Calculated properties

## tetragonal Tl2CdSnTe4 (I-42m, No. 121)
DFT-HSE06 results
unit cell volume (16 atoms): 543.0 Å³
volume per atom: 33.94 Å³

## monoclinic Ga2AlSb3 (Cm, No. 8)
MACE-MPA-0 (machine-learned potential) results
unit cell volume (24 atoms): 714.9 Å³
volume per atom: 29.79 Å³

## CoNiSi2 (P21)
MACE-MPA-0 (machine-learned potential) results
unit cell volume: 87.36 Å³
number of atoms in the cell: 8

## Ag3Cu7 (P4/mmm)
PET-OMAD-S (machine-learned potential) results
unit cell volume: 129.5 Å³
number of formula units Z: 1

## monoclinic Ca2Pd2Ag (C2/m, No. 12)
DFT-PBEsol results
unit cell volume: 212.2 Å³
number of formula units Z: 2

## rhombohedral hafnium disulfide (R-3m, No. 166)
HSE06+D3 results
unit cell volume (hexagonal axes, 9 atoms): 208.9 Å³

## tetragonal Cs2PbCdCl6 (P4/mmm, No. 123)
DFT-PBEsol results
unit cell volume (Z = 1): 319.6 Å³

## rhombohedral Ta2Co3Cu (R-3m, No. 166)
DFT-HSE06 results
unit cell volume (hexagonal axes, 18 atoms): 226.6 Å³